Calculated properties

Calculations on CaCoIr2Si2 (Cmmm) with r²SCAN yield a calculated density of 9.81 g/cc, an E_hull (compound itself excluded from the hull) of 123 meV per atom, an atomization energy per atom of 5.79 eV per atom and a density of states at the Fermi level of 0.42 per eV per atom. With r2SCAN+rVV10, averaged at 300 K, we obtain for rhombohedral PtGeSe (R3) a ⟨mh*⟩ of 0.35 mₑ.